Computed values

Y5Si2Te2 (Cmce) by r2SCAN+rVV10 → cell volume V 919.4 Å³, number of formula units Z 4, volume per atom 25.54 Å³
Hg2Zn3S4Se (I-4m2) by r²SCAN → cell volume V 452.7 Å³, number of formula units Z 2, volume per atom 22.64 Å³
EuHCl (P4/nmm) by HSE06 → cell volume V (6 atoms) 115.2 Å³
triclinic C11H16ClN3O6S2 (P-1) by r2SCAN+rVV10 → cell volume V (Z = 2) 755.0 Å³
monoclinic Hf2TiPd4As4 (Pm) by PET-OMAD-S (machine-learned potential) → cell volume V (11 atoms) 188.4 Å³
Na2InBS4 (I-4) by r²SCAN → cell volume V 343.0 Å³, number of atoms in the cell 16
monoclinic Tl3YBi2Se6 (C2/m) by r2SCAN+rVV10 → cell volume V (24 atoms) 701.5 Å³, volume per atom 29.23 Å³
orthorhombic LaInSe2 (Pmn21) by PET-OMat-S (machine-learned potential) → cell volume V (8 atoms) 218.9 Å³
tetragonal Bi2O2Te (I4/mmm) by PET-OMAD-S (machine-learned potential) → cell volume V 198.4 Å³, number of atoms in the cell 10
SmCuPb (Cmc21) by MACE-MPA-0 (machine-learned potential) → cell volume V 285.9 Å³, number of formula units Z 4
Ag4Au7Zn (P-1) by r²SCAN → cell volume V (Z = 1) 214.1 Å³
monoclinic Sn2Cu5S7 (C2) by PBEsol → cell volume V 537.7 Å³, number of atoms in the cell 28
MgHg2Zn2S5 (Imm2) by HSE06 → cell volume V 455.7 Å³, number of formula units Z 2
orthorhombic Hf2NiAl (Pmm2) by SCAN+rVV10 → cell volume V (Z = 1) 67.77 Å³
rhombohedral Mg2LuBiO6 (R3) by PBEsol → cell volume V (hexagonal axes) 360.6 Å³, number of formula units Z 3
monoclinic NiPt2Cu2Ga (P2/m) by HSE06 → cell volume V 78.48 Å³, number of formula units Z 1
monoclinic Li3MgOsO5 (C2/c) by r²SCAN → cell volume V 360.0 Å³, number of atoms in the cell 40
hexagonal Sc2HfCO2 (P63/mmc) by LDA → cell volume V (Z = 2) 134.3 Å³
cubic Gd2MgO4 (Fd-3m) by r²SCAN → cell volume V (Z = 8) 836.1 Å³, volume per atom 14.93 Å³
rhombohedral Cd5Se2Te3 (R-3m) by LDA → cell volume V (hexagonal axes, 30 atoms) 732.4 Å³
trigonal LaOsSbO6 (P312) by PBE0 → cell volume V 125.7 Å³, number of atoms in the cell 9
monoclinic C18H8N4O2 (C2/m) by r2SCAN+D3(BJ) → cell volume V 612.2 Å³, number of atoms in the cell 64
orthorhombic CsNa2H2F (Immm) by HSE06 → cell volume V (Z = 2) 227.5 Å³
BeCu2PbTe4 (P1) by SevenNet-0 (machine-learned potential) → cell volume V (Z = 2) 461.7 Å³, volume per atom 28.86 Å³
trigonal InAl3SbAs3 (P3m1) by PET-OMAD-S (machine-learned potential) → cell volume V 205.5 Å³, number of formula units Z 1
vacancy-ordered double perovskite Cs2PtBr6 by rev-vdW-DF2 → cell volume V 1198 Å³, number of formula units Z 4
tetragonal Sr2BaBN3 (P4/mmm) by PET-OMAD-S (machine-learned potential) → cell volume V (Z = 1) 129.1 Å³
tetragonal GeSn3O8 (P-4m2) by PBEsol → cell volume V 319.5 Å³, number of formula units Z 1
rhombohedral Al5P3As2 (R3m) by PET-OMat-S+D3(BJ) (machine-learned potential) → cell volume V (hexagonal axes) 636.7 Å³, number of formula units Z 3
rhombohedral CaSiH6 (R-3) by PBE → cell volume V (hexagonal axes) 210.7 Å³, number of atoms in the cell 24, volume per atom 8.780 Å³
orthorhombic Ag4SeS (Amm2) by r²SCAN → cell volume V 253.7 Å³, number of atoms in the cell 12, volume per atom 21.14 Å³
Zr2InC MAX phase (P63/mmc) by HSE06 → cell volume V (Z = 2) 145.9 Å³